Computed values

La2WN4 in Fddd, orthorhombic by r2SCAN => average phonon frequency of the La atoms 126 cm^-1, average phonon frequency of the W atoms 196 cm^-1, average phonon frequency of the N atoms 475 cm^-1
NaGaP2Se6 in P-31c, trigonal by HSE06 => calculated E_g 1.98 eV
CuInSeS in Cc, monoclinic by r2SCAN => modulus of rigidity 25.4 GPa, Young's modulus 67.6 GPa, lateral contraction ratio ν 0.33, density ρ 5.26 g/cm3, K 67.0 GPa, universal elastic anisotropy (A_U) 1.0
PdBi (221) in Cmc2_1, orthorhombic by r2SCAN => specific surface energy 0.64 J/m2
TiMn2Pt9 in P4/mmm, tetragonal by r2SCAN with spin–orbit coupling => MAE/V -1.19 MJ/m³, magnetic anisotropy ΔE -0.67 meV per magnetic atom, spin magnetisation 0.62 T
LaPdP in I4_1md, tetragonal by r2SCAN => ω_p 1.59 eV, root-mean-square Fermi velocity 2.27 ×10⁵ m/s, ρ_0 × λ 51.4 ×10⁻¹⁶ Ω m², ħω_p,min 1.16 eV, ω_p,max 1.76 eV, ρ × λ (best axis) 40.2 ×10⁻¹⁶ Ω m²
CuPSe in Pnma, orthorhombic by r2SCAN => bulk modulus K 78 GPa
TiCu2 in Cmcm, orthorhombic, compare: mixture by PBEsol against the same mixture relaxed again => PBEsol decomposition energy ΔE_decomp (compound minus competing-phase mixture) 0.0 meV per atom
cesium heptafluoroxenate (CsXeF7) in P2_13, cubic by r2SCAN (remark: signs depend on the cell's orientation) => ionic contribution to the Pockels coefficient r41 -1.09 pm/V
MoPd3 in R-3m by r2SCAN => lowest zone-center optical phonon frequency (negative if imaginary) 69.48 cm^-1
SrCu4Sn2 in I4/mcm, (310) surface, ending in Cu over Sn by r2SCAN => workfunction 3.89 eV
BaNi2S4 in P21/m, (001) surface, ending in Ba (out of BaS) over S (out of BaS) and S, from the bulk band edges by r2SCAN => VBM depth below vacuum 2.94 eV